Simulation summary

Ge2N2O (Cmc21), Sb at the Ge position (Sb(Ge)), in equilibrium with the competing phases the host would decompose into by r2SCAN with HSE06 band edges => formation energy at the VBM for charge state 0 3.19 eV, formation energy at the VBM for charge state -1 6.42 eV